Simulation summary

Within Boltzmann equation in r2SCAN, Gd3AlO6 (Cmc21) (remark: without scattering by spins) is found to have a ratio of maximum to minimum directional lattice thermal conductivity at 300 K from the Boltzmann transport equation with the r2SCAN functional of 1.64, a lattice thermal conductivity along the least conductive direction at 300 K (BTE, r2SCAN) of 3.63 W/(m·K) and a r2SCAN direction-averaged lattice thermal conductivity κ_L at 300 K of 4.74 W/(m·K).

Within Boltzmann equation in r2SCAN+rVV10, NpRb2O4 (I4/mmm, #139) (remark: without scattering by spins) is found to have a ratio of maximum to minimum directional lattice thermal conductivity at 300 K from the Boltzmann transport equation with the r2SCAN functional of 2.66, a lattice thermal conductivity along the least conductive direction at 300 K (BTE, r2SCAN) of 2.10 W/(m·K) and an average lattice thermal conductivity at 300 K (r2SCAN+rVV10) of 4.42 W/(m·K).